Calculated properties

The (010) surface plane of Zr2RhAu6 [No. 12] (film 5.8 angstroms in thickness) was studied in PBEsol, where its calculated band gap equals 0.00 eV.
CuPt-type In0.5Al0.5P was studied in PBEsol, where its lowest optical phonon at the zone centre (negative if imaginary) equals 75.15 cm⁻¹, its mean lattice thermal conductivity at 300 K equals 35.41 W/(m K), its lattice thermal conductivity across the c axis at 300 K equals 39.95 W/(m K), its lattice thermal conductivity along the c axis at 300 K equals 26.33 W/(m K) and its mean lattice thermal conductivity at 300 K with a single isotope of each element equals 35.54 W/(m K).
Within r2SCAN+rVV10 shifted to the HSE06 gap, K3PaSe4 [No. 65] is found to have a calculated onset above band gap of 0.37 eV, an onset of direct absorption at 10 per μm of 2.93 eV, a direct absorption at 589 nm of 0.00 per μm and an efficiency of an ideal solar cell 0.5 μm thick by direct absorption of 8.7 %.
Within r2SCAN+U, MgVF5 [No. 15] is found to have an electron mass (along a) of 19 m_e and an electron mass (along b) of 23 m_e.
Within r2SCAN with HSE06 band edges, N at the S position (N_{S}) in SrCu2GeS4 [No. 154] (Wyckoff position 6c at (0.1, 0.77, 0.5), growth conditions giving the defect its lowest formation energy) is found to have a formation energy with Fermi level in mid gap of 2.18 eV.
Pt diffusing interstitially in β-gallium sesquioxide (charge state 0) was studied in RPA+ on HSE06's orbitals (remark: this method missed its lab check), where its migration barrier (along [0 1 0]) equals 0.92 eV.
1T-vanadium(IV) selenide was studied in r2SCAN+rVV10, where its log moment slope with log volume equals 0.49.
Na2Sc2PaSe6 [C2/m] was studied in r2SCAN+rVV10, where its nearest neighbours (Sc–Se) equals 2.73 Å, its nearest neighbours (Pa–Se) equals 2.84 Å and its nearest neighbours (Na–Se) equals 2.94 Å.
Within vdW-DF, Tl3H2F [I4/mmm] is found to have a lowest optical phonon at the zone centre (negative if imaginary) of -307.5 cm⁻¹.
Within r2SCAN+rVV10, Sr2P2Se6 [P21/c] (at 300 K) is found to have a lattice thermal conductivity of 1.3 W/(m K), an isotopically pure lattice thermal conductivity of 1.3 W/(m K), a lattice thermal conductivity in 100 nm grains of 0.99 W/(m K), a lattice thermal diffusivity of 0.94 mm²/s, an isochoric heat capacity of 1.42 MJ/(m³ K) and a heat capacity weighted anharmonic linewidth percent of frequency of 1.8.
Sr3MgRu2O9 [No. 164] was studied in r2SCAN shifted to the HSE06 gap, where its calculated onset above band gap equals 0.30 eV, its onset of direct absorption at 10 per μm equals 3.00 eV, its direct absorption at 589 nm equals 0.00 per μm and its efficiency of an ideal solar cell 0.5 μm thick by direct absorption equals 6.8 %.
Within r2SCAN, SmCrS3 [Pnma] (remark: 4f levels left out) is found to have an energy above hull of 0.0 meV/atom, a density of 5.29 g/cm³ and a net moment without 4f moments of 0.00 μB per formula unit.
When PbTiO3 (P4mm) is measured, the thermal conductivity is 2 W/(m K) (single crystal). tetragonal lead(II) titanate (temperature: 300) was studied in r2SCAN, where its lattice thermal conductivity in its best direction at 300 K by the Boltzmann equation in r2SCAN equals 6.63 W/(m K), its mean lattice thermal conductivity with one isotope of each element at 300 K by the Boltzmann equation in r2SCAN equals 5.75 W/(m K), its share of the heat-carrying phonons' scattering that is by four-phonon collisions at 300 K by the Boltzmann equation in r2SCAN equals 15.6 %, its free path beyond which half of the heat is carried at 300 K by the Boltzmann equation in r2SCAN equals 25.8 nm, its lattice thermal conductivity along a at 300 K by the Boltzmann equation in r2SCAN equals 6.63 W/(m K) and its lattice thermal conductivity along b at 300 K by the Boltzmann equation in r2SCAN equals 6.63 W/(m K).
A neutral In vacancy (site 2 of 7) in In7GaPAs7 [P1] (32-atom cell, from the pure elements) was studied in vdW-DF-cx (remark: doubtful: it includes the strain energy of another functional's geometry), where its defect formation energy equals 2.67 eV.
Within HSE06, Ca2PN3 [No. 64] is found to have a volume of 12.5 Å³ per atom.
Within r2SCAN, the (001) surface plane of VB3 [No. 12] (top layer B, then B and, on the other side, top layer B, then V) is found to have a mean surface energy of 2.87 J/m² and a mean tensile surface stress averaged over directions of 0.5 N/m.
The (100) surface plane of ScTe2 [No. 205] was studied in r2SCAN+rVV10 (remark: perhaps lowered by a distortion), where its surface energy equals 0.35 J/m².
Hg2ZnS3 [No. 156] was studied in r2SCAN, where its shear modulus equals 18.5 GPa, its Young's modulus equals 50.5 GPa, its Poisson ratio equals 0.37, its density equals 6.56 g/cm³, its hydrostatic bulk modulus equals 62.4 GPa and its universal anisotropy index equals 1.2.
InSn2 [No. 139] was studied in r2SCAN (remark: elastically unstable), where its elastic constant (C11) equals 54.7 GPa, its elastic constant (C12) equals 38.7 GPa, its elastic constant (C13) equals 46.8 GPa, its elastic constant (C33) equals 44.2 GPa, its elastic constant (C44) equals 13.4 GPa and its elastic constant (C66) equals -1.4 GPa.
Lu12CoTa3O28 [P1] was studied in r2SCAN, where its volume equals 12.5 Å³ per atom.
Within r2SCAN+rVV10, CrMoSe4 [P-6m2] is found to have a field gradient Vzz (Cr) of -4.26 ×10²¹ V/m², a field gradient's asymmetry (Cr) of 0.71, a quadrupole coupling size (Cr) of 15.4 MHz, a highest NQR line (Cr) of 8.34 MHz, a field gradient Vzz (Mo) of -7.01 ×10²¹ V/m² and a field gradient's asymmetry (Mo) of 0.07.
Within HSEsol, CuCd15Ge15BiAs32 [No. 81] is found to have a net moment of 0.00 μB per atom.
SrCoNiP2 [No. 22] (atomic ordering with F222 symmetry) was studied in PBEsol, where its volume equals 16.1 Å³ per atom.
C13H14O5 [No. 4] was studied in HSE06, where its calculated band gap equals 5.28 eV.